DFT results

Ca1 Cu1 Ge1 in #187
functional: r2SCAN
volume of the unit cell: 59.70 Å³
number of formula units Z: 1

Ni1 Ru3 Si5 W1 in #99
functional: MACE-MPA-0 (machine-learned potential)
volume of the unit cell: 126.1 Å³
number of formula units Z: 1

B1 CdO
functional: r2SCAN+D4
volume of the unit cell: 104.5 Å³
number of formula units Z: 4
volume per atom: 13.07 Å³

Al1 Pt3 Y2 in #194
functional: r2SCAN
volume of the unit cell: 221.4 Å³
number of formula units Z: 2

Fe1 Mn1 P2 Zr1 in #22
functional: TM
volume of the unit cell: 254.5 Å³
number of atoms in the cell: 20

P2 Sc1 Y1 in #123
functional: BLYP
volume of the unit cell (4 atoms): 87.63 Å³

C15 HfV2 in Fd-3m
functional: PBE
volume of the unit cell: 394.0 Å³
number of atoms in the cell: 24

N1 Ta1 Te1 in #166
functional: r2SCAN+rVV10
volume of the unit cell (hexagonal axes, Z = 6): 336.8 Å³

Al5 Co1 Ti2 in #12
functional: LDA
volume of the unit cell (Z = 2): 231.4 Å³

Br1 P1 Si1 in #46
functional: PBE+D3(BJ)
volume of the unit cell: 314.5 Å³
number of atoms in the cell: 12

Cu2 Hg1 Se1 Si1 Te3 in #8
functional: r2SCAN
volume of the unit cell (Z = 2): 424.8 Å³
volume per atom: 26.55 Å³

As1 Co1 Te1 in #31
functional: r2SCAN
volume of the unit cell: 110.6 Å³
number of atoms in the cell: 6

F8 Mn1 Sb2 in #12
functional: r2SCAN+U+rVV10
volume of the unit cell (22 atoms): 321.6 Å³
volume per atom: 14.62 Å³

Cd1 O2 Rb2 in #72
functional: BEEF-vdW
volume of the unit cell (Z = 4): 460.8 Å³

Ba1 O8 P2 Sn1 in #12
functional: PBEsol
volume of the unit cell: 341.2 Å³
number of atoms in the cell: 24

Cd3 Mn1 Se4 in #31
functional: r2SCAN
volume of the unit cell: 446.9 Å³
number of atoms in the cell: 16

Cl1 Cs1 O1 Tl2 in #127
functional: LDA
volume of the unit cell: 267.6 Å³
number of atoms in the cell: 10
volume per atom: 26.76 Å³

C8 Si2 U9 in #139
functional: PBE
volume of the unit cell: 590.1 Å³
number of atoms in the cell: 38

Al4 S3 Se1 in #156
functional: PET-OMat-S+D3(BJ) (machine-learned potential)
volume of the unit cell: 177.4 Å³
number of formula units Z: 1

Cd1 Hg6 Se1 Te6 in #44
functional: HSE06
volume of the unit cell: 963.3 Å³
number of formula units Z: 2
volume per atom: 34.40 Å³

O8 Pb3 Si1 in #71
functional: PET-OMAD-S (machine-learned potential)
volume of the unit cell (24 atoms): 300.5 Å³

Mn1 Pd3 Ti4 in #123
functional: MACE-MPA-0 (machine-learned potential)
volume of the unit cell (8 atoms): 120.4 Å³

Cd3 Ge1 La4 in #123
functional: PBEsol
volume of the unit cell: 222.8 Å³
number of atoms in the cell: 8

Ba2 Cu1 O6 Sb2 in #139
functional: PBE
volume of the unit cell (22 atoms): 367.7 Å³